formula  symmetry  theory  result
tetragonal Zn2PtTa  P4mm, #99  HSE06  conventional cell volume (4 atoms) 60.89 Å³
cubic BiRb3  -  r²SCAN+rVV10  cell volume V (16 atoms) 706.2 Å³
orthorhombic MoV  Cmm2, #35  r2SCAN  volume of the unit cell (Z = 6) 172.9 Å³; volume per atom 14.41 Å³
trigonal Sn2AuPd  P-3m1, #164  r2SCAN  conventional cell volume (4 atoms) 85.36 Å³
monoclinic Ca2Ba2SiGeS8  Pm, #6  GAM  volume of the unit cell 368.8 Å³; number of formula units Z 1
orthorhombic AlSc2Si2  Immm, #71  r²SCAN+SOC  volume of the conventional unit cell 174.9 Å³; number of formula units Z 2
Ag7AuAl2Sb  Cm  HSE12s  conventional cell volume 395.7 Å³; number of formula units Z 2
monoclinic TaCu16La7O32  P2, #3  r²SCAN+U  unit cell volume (Z = 1) 656.9 Å³; volume per atom 11.73 Å³
cubic Al8Co5  I-43m, #217  r2SCAN  unit cell volume 653.6 Å³; number of formula units Z 4
MoP  P-6m2  PBE  unit-cell volume (Z = 1) 29.02 Å³
tetragonal SnRb  P42/n, #86  r2SCAN  volume of the conventional unit cell 709.3 Å³; number of formula units Z 8
tetragonal Al5Co4Ru  P4/mmm, #123  r2SCAN  cell volume V (10 atoms) 117.1 Å³; volume per atom 11.71 Å³